Simulation summary

DD-RSH-CAM predicts that Nb_Zr in rhombohedral ZrMgN2 [R-3m, rhombohedral] has a transition level above valence band (+1/0) of 2.23 eV and a transition level below conduction band (+1/0) of 0.00 eV. r²SCAN with HSE06 band edges gives H_i in monoclinic Bi2BaB4O10 [P2_1/c, monoclinic] a transition level above valence band (+1/-1) of 3.12 eV and a transition level below conduction band (+1/-1) of 1.58 eV. HSE06 hybrid DFT predicts that Bi vacancy in BiVO4 [Pbcn] (remark: further charges may be stable) has a transition level above valence band (+3/+2) of 0.69 eV, a transition level below conduction band (+3/+2) of 3.05 eV, a transition level above valence band (+2/+1) of 0.87 eV, a transition level below conduction band (+2/+1) of 2.87 eV, a transition level above valence band (+1/-3) of 1.12 eV and a transition level below conduction band (+1/-3) of 2.61 eV. DD-RSH-CAM predicts that Cu_i in anti-ReO3 tricopper nitride has a transition level above valence band (+1/0) of 1.26 eV and a transition level below conduction band (+1/0) of 0.02 eV. r2SCAN meta-GGA gives Ag_Cd–Na_Cd in zinc-blende cadmium(II) telluride a transition level above valence band (0/-2) of 0.34 eV. r²SCAN with HSE06 band edges predicts that Vac_V in zircon scandium orthovanadate (remark: further charges may be stable) has a transition level above valence band (+3/+2) of 0.78 eV, a transition level below conduction band (+3/+2) of 3.39 eV, a transition level above valence band (+2/+1) of 1.83 eV, a transition level below conduction band (+2/+1) of 2.34 eV, a transition level above valence band (+1/-1) of 2.47 eV and a transition level below conduction band (+1/-1) of 1.69 eV. DD-RSH-CAM gives La_Al in monoclinic Al2La4O9 [P2_1/c, monoclinic] (Wyck. 4e, frac. coords [0.15, 0.19, 0.62]) a transition level above valence band (+2/0) of 2.04 eV, a transition level below conduction band (+2/0) of 5.17 eV, a transition level above valence band (0/-1) of 6.08 eV, a transition level below conduction band (0/-1) of 1.13 eV, a transition level above valence band (-1/-2) of 6.47 eV and a transition level below conduction band (-1/-2) of 0.74 eV. DD-RSH-CAM gives V_O in grossite monocalcium dialuminate (Wyck. 4e, frac. coords [0, 0.47, 0.25]) (remark: further charges may be stable) a transition level above valence band (+2/0) of 5.17 eV and a transition level below conduction band (+2/0) of 3.12 eV. r2SCAN meta-GGA gives Si on Ga's site next to Ti on Ga's site in beta-Ga2O3 [C2/m] a transition level above valence band (+2/+1) of 2.71 eV. DD-RSH-CAM gives Zr on Sc's site in ZnSc2S4 [Fd-3m] a transition level above valence band (+1/0) of 2.01 eV and a transition level below conduction band (+1/0) of 0.02 eV. r²SCAN with HSE06 band edges predicts that La_Sr in monoclinic SrGa2O4 (strontium gallate) [P2_1/c, monoclinic] (Wyck. 4e, frac. coords [0.46, 0.74, 0.15]) has a transition level above valence band (+1/0) of 4.88 eV and a transition level below conduction band (+1/0) of 0.05 eV. DD-RSH-CAM predicts that O vacancy in Ti3Sn7O20 [Cmmm] (site 8o at 0.2 0 0.3) (remark: further charges may be stable) has a transition level above valence band (+2/0) of 3.24 eV and a transition level below conduction band (+2/0) of 1.86 eV.